ZrVSe₃Te (P3m1, No. 156) / r2SCAN+rVV10 / V/N: 24.7 Å^3/atom
CrRhO₄ (Cmmm, No. 65) / r2SCAN+U / V/N: 10.0 Å^3/atom
La₃Pd₂Pt₇ (R3̄m, No. 166) / r²SCAN / V/N: 19.3 Å^3/atom
ZrTi6Sb6 (P6/mmm) / r²SCAN / V/N: 20.0 Å^3/atom
NiAu₂CuIn₂ (P3m1, No. 156) / GGA-PBEsol / V/N: 16.2 Å^3/atom
CoPdCu (Imm2, No. 44) / EAM (force field) / V/N: 12.7 Å^3/atom
Mo₅Cr (Cmmm, No. 65) / r²SCAN / V/N: 15.1 Å^3/atom
Ir₃PdSi₄ (Pm, No. 6) / r²SCAN / V/N: 14.4 Å^3/atom